Computed values

Formula; Space group; Theory; Result
Cs2SeI6; Fm-3m; r²SCAN+rVV10; "field gradient Vzz (Cs) 0.00 ×10²¹ V/m²; field gradient Vzz (Se) 0.00 ×10²¹ V/m²; field gradient Vzz (I) 74.0 ×10²¹ V/m²; field gradient's asymmetry (I) 0.00; quadrupole coupling size (I) 1231 MHz; highest NQR line (I) 369 MHz"
Sc2Co3Al; R-3m; r²SCAN; "field gradient Vzz (Sc) -0.55 ×10²¹ V/m²; field gradient's asymmetry (Sc) 0.00; quadrupole coupling size (Sc) 2.95 MHz; highest NQR line (Sc) 0.632 MHz; field gradient Vzz (Co) 0.98 ×10²¹ V/m²; field gradient's asymmetry (Co) 0.65"
Cs4SnCl6; R-3c; r²SCAN+rVV10; "field gradient Vzz (Sn) -0.44 ×10²¹ V/m²; field gradient's asymmetry (Sn) 0.00; field gradient Vzz (Cl) 5.11 ×10²¹ V/m²; field gradient's asymmetry (Cl) 0.19; quadrupole coupling size (Cl) 10.1 MHz; highest NQR line (Cl) 5.08 MHz"
Mg17In12; I-43m; r²SCAN; "field gradient Vzz (In) 3.54 ×10²¹ V/m²; field gradient's asymmetry (In) 0.22; quadrupole coupling size (In) 66.1 MHz; highest NQR line (In) 11.0 MHz"
Mg3Ni2In; Fd-3m; r²SCAN; "field gradient Vzz (Mg) -1.53 ×10²¹ V/m²; field gradient's asymmetry (Mg) 0.33; quadrupole coupling size (Mg) 7.34 MHz; highest NQR line (Mg) 2.16 MHz; field gradient Vzz (Ni) -1.84 ×10²¹ V/m²; field gradient's asymmetry (Ni) 0.00"
C13H13N3O2S; P-1; r²SCAN+rVV10; "field gradient Vzz (S) -22.8 ×10²¹ V/m²; field gradient's asymmetry (S) 0.85; quadrupole coupling size (S) 38.2 MHz; highest NQR line (S) 21.3 MHz"
BaSrPdAl; R3m; r²SCAN+rVV10; "field gradient Vzz (Al) 1.93 ×10²¹ V/m²; field gradient's asymmetry (Al) 0.00; quadrupole coupling size (Al) 6.85 MHz; highest NQR line (Al) 2.06 MHz"
Sr3HgPtO6; R-3c; r²SCAN; "field gradient Vzz (Sr) -4.61 ×10²¹ V/m²; field gradient's asymmetry (Sr) 0.33; quadrupole coupling size (Sr) 34.0 MHz; highest NQR line (Sr) 5.62 MHz; field gradient Vzz (O) 9.83 ×10²¹ V/m²; field gradient's asymmetry (O) 0.77"
Ba5SrPt3; P2/m; r²SCAN; "field gradient Vzz (Sr) 5.07 ×10²¹ V/m²; field gradient's asymmetry (Sr) 0.64; quadrupole coupling size (Sr) 37.4 MHz; highest NQR line (Sr) 6.02 MHz"
Ba2TiO3(TeO3); R3; r²SCAN; "field gradient Vzz (Ti) 3.59 ×10²¹ V/m²; field gradient's asymmetry (Ti) 0.00; quadrupole coupling size (Ti) 21.4 MHz; highest NQR line (Ti) 4.59 MHz; field gradient Vzz (Te) -26.1 ×10²¹ V/m²; field gradient's asymmetry (Te) 0.00"
Ca(O2)2; P2/m; r²SCAN+rVV10; "field gradient Vzz (Ca) 2.46 ×10²¹ V/m²; field gradient's asymmetry (Ca) 0.25; quadrupole coupling size (Ca) 2.42 MHz; highest NQR line (Ca) 0.516 MHz"
Rb2HPO4; P21; r²SCAN; "field gradient Vzz (H) 2.61 ×10²¹ V/m²; field gradient's asymmetry (H) 0.12; quadrupole coupling size (H) 0.181 MHz; highest NQR line (H) 0.141 MHz; field gradient Vzz (P) 5.58 ×10²¹ V/m²; field gradient's asymmetry (P) 0.38"
NiMn3O8; R-3m; r²SCAN+U; "field gradient Vzz (Ni) 1.80 ×10²¹ V/m²; field gradient's asymmetry (Ni) 0.00; quadrupole coupling size (Ni) 7.05 MHz; highest NQR line (Ni) 3.53 MHz; field gradient Vzz (Mn) -2.85 ×10²¹ V/m²; field gradient's asymmetry (Mn) 0.30"
AgIn(SeO4)2; R-3; r²SCAN; "field gradient Vzz (Ag) 1.68 ×10²¹ V/m²; field gradient's asymmetry (Ag) 0.00; field gradient Vzz (In) -2.30 ×10²¹ V/m²; field gradient's asymmetry (In) 0.00; quadrupole coupling size (In) 42.9 MHz; highest NQR line (In) 7.15 MHz"
C26H32N2O8; P-1; r²SCAN+rVV10; "field gradient Vzz (N) -8.28 ×10²¹ V/m²; field gradient's asymmetry (N) 0.30; quadrupole coupling size (N) 4.09 MHz; highest NQR line (N) 3.37 MHz"
MnRh3Zn3; R-3m; r²SCAN; "field gradient Vzz (Zn) 7.75 ×10²¹ V/m²; field gradient's asymmetry (Zn) 0.07; quadrupole coupling size (Zn) 22.9 MHz; highest NQR line (Zn) 6.85 MHz"
Sr4AuZn; P4/mmm; r²SCAN; "field gradient Vzz (Zn) 0.83 ×10²¹ V/m²; field gradient's asymmetry (Zn) 0.00; quadrupole coupling size (Zn) 2.46 MHz; highest NQR line (Zn) 0.739 MHz"
C2H8INS; P21/c; r²SCAN+rVV10; "field gradient Vzz (N) 1.40 ×10²¹ V/m²; field gradient's asymmetry (N) 0.28; quadrupole coupling size (N) 0.694 MHz; highest NQR line (N) 0.569 MHz; field gradient Vzz (S) -23.4 ×10²¹ V/m²; field gradient's asymmetry (S) 0.67"
NaAuSn; Pnma; r²SCAN; "field gradient Vzz (Na) 0.47 ×10²¹ V/m²; field gradient's asymmetry (Na) 0.39; quadrupole coupling size (Na) 1.18 MHz; highest NQR line (Na) 0.605 MHz; field gradient Vzz (Sn) -9.60 ×10²¹ V/m²; field gradient's asymmetry (Sn) 0.71"
FePt4; R-3m; r²SCAN; "field gradient Vzz (Fe) -3.39 ×10²¹ V/m²; field gradient's asymmetry (Fe) 0.00"
Ti2TeS6; C2/m; r²SCAN+rVV10; "field gradient Vzz (Ti) -1.46 ×10²¹ V/m²; field gradient's asymmetry (Ti) 0.36; quadrupole coupling size (Ti) 8.70 MHz; highest NQR line (Ti) 1.84 MHz; field gradient Vzz (Te) 6.98 ×10²¹ V/m²; field gradient's asymmetry (Te) 0.16"
Mg3In2Bi; P4/mmm; r²SCAN; "field gradient Vzz (In) -5.20 ×10²¹ V/m²; field gradient's asymmetry (In) 0.00; quadrupole coupling size (In) 97.1 MHz; highest NQR line (In) 16.2 MHz; field gradient Vzz (Bi) -32.4 ×10²¹ V/m²; field gradient's asymmetry (Bi) 0.00"
CsCdGaF6; Imma; r²SCAN; "field gradient Vzz (Cs) -0.97 ×10²¹ V/m²; field gradient's asymmetry (Cs) 0.51; quadrupole coupling size (Cs) 0.080 MHz; highest NQR line (Cs) 0.017 MHz; field gradient Vzz (Cd) 8.02 ×10²¹ V/m²; field gradient's asymmetry (Cd) 0.75"
RbAgScCl6; C2; r²SCAN+rVV10; "field gradient Vzz (Rb) -2.14 ×10²¹ V/m²; field gradient's asymmetry (Rb) 0.19; quadrupole coupling size (Rb) 6.91 MHz; highest NQR line (Rb) 3.47 MHz; field gradient Vzz (Ag) -9.41 ×10²¹ V/m²; field gradient's asymmetry (Ag) 0.12"